Computed values

When Na2PtI6 (R-3) is calculated with r2SCAN+rVV10, the ⟨V_Bader⟩(Na) is 10.3 Å3, the ⟨V_Bader⟩(Pt) is 18.7 Å3 and the ⟨V_Bader⟩(I) is 45.6 Å3.